First-principles data

According to r2SCAN, Ag5F8La (I-4m2, No. 119) (remark: signs depend on the cell's orientation) has an electrons' part of the Pockels coefficient (r13) of 0.49 pm/V and an electrons' part of the Pockels coefficient (r51) of 0.49 pm/V. According to r2SCAN, Li2O6SnTe (Pnn2, No. 34) (remark: signs depend on the cell's orientation) has an electrons' part of the Pockels coefficient (r13) of 0.26 pm/V, an electrons' part of the Pockels coefficient (r51) of 0.23 pm/V, an electrons' part of the Pockels coefficient (r42) of -0.38 pm/V, an electrons' part of the Pockels coefficient (r23) of -0.38 pm/V and an electrons' part of the Pockels coefficient (r33) of 0.10 pm/V. At the r2SCAN and r2SCAN+rVV10 level, ordered Mg0.5Hg0.5Se (Pmn21, No. 31) (remark: signs depend on the cell's orientation) shows an electrons' part of the Pockels coefficient (r13) of 4.27 pm/V, an electrons' part of the Pockels coefficient (r51) of 4.71 pm/V, an electrons' part of the Pockels coefficient (r23) of -3.88 pm/V, an electrons' part of the Pockels coefficient (r42) of -3.92 pm/V and an electrons' part of the Pockels coefficient (r33) of -0.41 pm/V. According to r2SCAN and r2SCAN+rVV10, chalcopyrite LiInSe2 (I-42d) (remark: signs depend on the cell's orientation) has an electrons' part of the Pockels coefficient (r63) of -2.88 pm/V and an electrons' part of the Pockels coefficient (r41) of -2.71 pm/V. According to r2SCAN and r2SCAN+rVV10, Ba2YInS5 (Cmc21) (remark: signs depend on the cell's orientation) has an electrons' part of the Pockels coefficient (r13) of 1.23 pm/V, an electrons' part of the Pockels coefficient (r51) of 1.29 pm/V, an electrons' part of the Pockels coefficient (r23) of -0.18 pm/V, an electrons' part of the Pockels coefficient (r42) of -0.18 pm/V and an electrons' part of the Pockels coefficient (r33) of -0.33 pm/V. According to r2SCAN and r2SCAN+rVV10, MgZnTe2 (Pmn21) (remark: signs depend on the cell's orientation) has an electrons' part of the Pockels coefficient (r13) of 2.76 pm/V, an electrons' part of the Pockels coefficient (r51) of 2.81 pm/V, an electrons' part of the Pockels coefficient (r23) of -2.57 pm/V, an electrons' part of the Pockels coefficient (r42) of -2.55 pm/V and an electrons' part of the Pockels coefficient (r33) of 0.13 pm/V. At the r2SCAN level, B3Ca4LaO10 (Cm, No. 8) (remark: signs depend on the cell's orientation) shows an electrons' part of the Pockels coefficient (r42) of -0.49 pm/V, an electrons' part of the Pockels coefficient (r33) of 0.33 pm/V, an electrons' part of the Pockels coefficient (r21) of -0.72 pm/V, an electrons' part of the Pockels coefficient (r31) of 0.47 pm/V, an electrons' part of the Pockels coefficient (r53) of 0.45 pm/V and an electrons' part of the Pockels coefficient (r11) of 0.01 pm/V. At the r2SCAN level, GaS6Y3 (Cmc21, No. 36) (remark: signs depend on the cell's orientation) shows an electrons' part of the Pockels coefficient (r33) of 1.07 pm/V, an electrons' part of the Pockels coefficient (r23) of -0.87 pm/V, an electrons' part of the Pockels coefficient (r42) of -0.83 pm/V, an electrons' part of the Pockels coefficient (r13) of -0.69 pm/V and an electrons' part of the Pockels coefficient (r51) of -0.68 pm/V. At the r2SCAN level, I2O6Zn (P21, No. 4) (remark: signs depend on the cell's orientation) shows an electrons' part of the Pockels coefficient (r22) of -2.51 pm/V, an electrons' part of the Pockels coefficient (r43) of -2.05 pm/V, an electrons' part of the Pockels coefficient (r61) of -1.79 pm/V, an electrons' part of the Pockels coefficient (r32) of -1.75 pm/V, an electrons' part of the Pockels coefficient (r12) of -1.55 pm/V and an electrons' part of the Pockels coefficient (r63) of 0.03 pm/V. At the r2SCAN level, ZnSe (R3m) (remark: signs depend on the cell's orientation) shows an electrons' part of the Pockels coefficient (r33) of -2.48 pm/V, an electrons' part of the Pockels coefficient (r13) of 1.10 pm/V, an electrons' part of the Pockels coefficient (r51) of 1.09 pm/V and an electrons' part of the Pockels coefficient (r22) of -0.62 pm/V. At the r2SCAN and r2SCAN+rVV10 level, HfSSe (P3m1, No. 156) (remark: signs depend on the cell's orientation) shows an electrons' part of the Pockels coefficient (r51) of -1.10 pm/V, an electrons' part of the Pockels coefficient (r22) of -2.01 pm/V, an electrons' part of the Pockels coefficient (r33) of 1.50 pm/V and an electrons' part of the Pockels coefficient (r13) of -0.56 pm/V.